Calculated properties

DFT-HSE06 run on AgSc4AlSe8 [P-42m, tetragonal] finished: unit-cell volume = 412.3 Å³, number of atoms in the cell = 14
MACE-MPA-0 (machine-learned potential) run on GaAl [R-3m, rhombohedral] finished: unit cell volume (hexagonal axes) = 103.9 Å³, number of formula units Z = 3
DFT-PBEsol run on Pd2F5 [C2/c, monoclinic] finished: unit cell volume (28 atoms) = 371.8 Å³, volume per atom = 13.28 Å³
r²SCANh run on CsPbBi [C2221] finished: unit cell volume = 1066 Å³, number of atoms in the cell = 24
DFT-PBEsol run on WO3 (tungsten trioxide) [Pm-3m, cubic] finished: conventional cell volume = 55.23 Å³, number of atoms in the cell = 4
DFT-HSE06 run on ZnAg [Fd-3m] finished: cell volume V = 520.9 Å³, number of atoms in the cell = 32
DFT-PBEsol run on ScSbSe [P4/nmm] finished: volume of the unit cell (Z = 2) = 134.1 Å³
MS2 run on MoPtAl2 [P4/mmm] finished: volume of the unit cell = 57.92 Å³, number of formula units Z = 1
DFT-r2SCAN run on MgAg3Sn [Cmcm, orthorhombic] finished: volume of the conventional unit cell = 378.0 Å³, number of formula units Z = 4, volume per atom = 18.90 Å³
DFT-r2SCAN run on In2GaScN4 [Pm, monoclinic] finished: unit-cell volume = 114.1 Å³, number of atoms in the cell = 8
r²SCAN+rVV10 run on Ca4N2Cl [R-3m, rhombohedral] finished: unit cell volume (hexagonal axes) = 439.3 Å³, number of atoms in the cell = 21, volume per atom = 20.92 Å³
r²SCAN+rVV10 run on Eu11Zn6As12 [C2/m, monoclinic] finished: unit-cell volume = 1384 Å³, number of formula units Z = 2
DFT (LDA) run on MoSTe [P-3m1, trigonal] finished: unit cell volume (6 atoms) = 124.0 Å³
AM05 run on LiBaP [P-6m2, hexagonal] finished: cell volume (3 atoms) = 74.34 Å³
DFT-r2SCAN run on Ta2NbP3 [P3m1, trigonal] finished: unit-cell volume = 236.2 Å³, number of formula units Z = 2
DFT-PBEsol run on Sn2Pb2HgS5 [Cm, monoclinic] finished: cell volume (Z = 2) = 479.9 Å³
DFT-PBEsol run on GaAs (gallium arsenide) finished: unit cell volume (8 atoms) = 181.3 Å³, volume per atom = 22.67 Å³
PBE+D3(BJ) run on InGaTe3 [P63/mmc] finished: unit cell volume (10 atoms) = 321.3 Å³
DFT-r2SCAN run on CaMg2NiSe4 [Fmmm, orthorhombic] finished: cell volume (Z = 4) = 671.8 Å³, volume per atom = 20.99 Å³
DFT (LDA) run on BP (boron phosphide) [P63/mmc, hexagonal] finished: unit-cell volume (Z = 2) = 61.73 Å³
rev-vdW-DF2 run on NaSrZnBi [F-43m] finished: conventional cell volume = 470.8 Å³, number of atoms in the cell = 16
DFT-PBEsol run on RuNiCuAl3 [P4mm, tetragonal] finished: cell volume V = 75.98 Å³, number of formula units Z = 1, volume per atom = 12.66 Å³
r²SCAN+rVV10 run on RhPdB [P21/m] finished: cell volume = 71.94 Å³, number of atoms in the cell = 6, volume per atom = 11.99 Å³
DFT-HSE06 run on RbKAu2SeS [Amm2] finished: unit cell volume = 382.3 Å³, number of atoms in the cell = 12, volume per atom = 31.86 Å³
DFT-PBEsol run on Nb7Mn6 [R-3m, rhombohedral] finished: unit cell volume (hexagonal axes) = 558.8 Å³, number of formula units Z = 3
HSEsol+SOC run on BaSn2 [P63/mmc, hexagonal] finished: unit-cell volume = 207.3 Å³, number of formula units Z = 2
MACE-MPA-0+D3(BJ) (machine-learned potential) run on MgCdZnS3 [P1, triclinic] finished: volume of the unit cell = 266.3 Å³, number of atoms in the cell = 12
SevenNet-l3i5+D3(BJ) (machine-learned potential) run on Zr2TiPtS8 [P2/m] finished: unit cell volume = 234.8 Å³, number of atoms in the cell = 12
DFT-PBEsol run on TaHf2N3 [Cm, monoclinic] finished: unit cell volume (12 atoms) = 135.5 Å³, volume per atom = 11.29 Å³
optB88-vdW run on 2H-tungsten diselenide [P63/mmc, hexagonal] finished: unit cell volume = 129.1 Å³, number of formula units Z = 2, volume per atom = 21.52 Å³
DFT (LDA) run on Sn2Se3 [C2/m] finished: conventional cell volume (Z = 2) = 244.8 Å³, volume per atom = 24.48 Å³
r²SCAN+SOC run on Hf2Ti2C3 [I4/mmm] finished: cell volume = 181.7 Å³, number of atoms in the cell = 14